{"formula": "monoclinic YNiAl11", "sg": "C2/m, #12", "xc": "r2SCAN", "remark": "metallic, and in good metals electrons carry most of the heat", "B/G ratio": 2.58, "longitudinal speed of sound [km s⁻¹]": 6.43, "transverse speed of sound [km s⁻¹]": 3.25, "average sound velocity [km s⁻¹]": 3.64, "Debye temperature [K]": 426, "κ_L,min [W/(m K)]": 1.1}
{"formula": "orthorhombic Y2NiIrAl", "sg": "Imm2, #44", "xc": "r2SCAN", "remark": "metallic, and in good metals electrons carry most of the heat", "B/G ratio": 2.86, "longitudinal speed of sound [km s⁻¹]": 4.61, "transverse speed of sound [km s⁻¹]": 2.25, "average sound velocity [km s⁻¹]": 2.53, "Debye temperature [K]": 280, "κ_L,min [W/(m K)]": 0.70}
{"formula": "tetragonal BaScO2F", "sg": "P4/mmm, #123", "xc": "r2SCAN", "B/G ratio": 1.60, "longitudinal speed of sound [km s⁻¹]": 6.62, "transverse speed of sound [km s⁻¹]": 3.86, "average sound velocity [km s⁻¹]": 4.29, "Debye temperature [K]": 524, "κ_L,min [W/(m K)]": 1.3}
{"formula": "Y6In2ON", "sg": "Fm-3m", "xc": "r2SCAN", "remark": "metallic, and in good metals electrons carry most of the heat", "B/G ratio": 1.42, "longitudinal speed of sound [km s⁻¹]": 5.37, "transverse speed of sound [km s⁻¹]": 3.23, "average sound velocity [km s⁻¹]": 3.58, "Debye temperature [K]": 380, "κ_L,min [W/(m K)]": 0.84}
{"formula": "monoclinic Ba6Bi2PN", "sg": "P21/c, #14", "xc": "r2SCAN+rVV10", "B/G ratio": 2.22, "longitudinal speed of sound [km s⁻¹]": 3.09, "transverse speed of sound [km s⁻¹]": 1.64, "average sound velocity [km s⁻¹]": 1.83, "Debye temperature [K]": 162, "κ_L,min [W/(m K)]": 0.31}
{"formula": "tetragonal YV2Ga4", "sg": "I4/mmm, #139", "xc": "r2SCAN", "remark": "metallic, and in good metals electrons carry most of the heat", "B/G ratio": 1.42, "longitudinal speed of sound [km s⁻¹]": 5.41, "transverse speed of sound [km s⁻¹]": 3.26, "average sound velocity [km s⁻¹]": 3.61, "Debye temperature [K]": 421, "κ_L,min [W/(m K)]": 1.0}
{"formula": "orthorhombic Cs2LiMnO4", "sg": "Cmc21, #36", "xc": "r2SCAN+U", "B/G ratio": 2.62, "longitudinal speed of sound [km s⁻¹]": 3.38, "transverse speed of sound [km s⁻¹]": 1.70, "average sound velocity [km s⁻¹]": 1.90, "Debye temperature [K]": 214, "κ_L,min [W/(m K)]": 0.54}
{"formula": "orthorhombic V2Rh5Pt", "sg": "Amm2, #38", "xc": "r2SCAN", "remark": "metallic, and in good metals electrons carry most of the heat", "B/G ratio": 2.10, "longitudinal speed of sound [km s⁻¹]": 6.07, "transverse speed of sound [km s⁻¹]": 3.28, "average sound velocity [km s⁻¹]": 3.66, "Debye temperature [K]": 456, "κ_L,min [W/(m K)]": 1.2}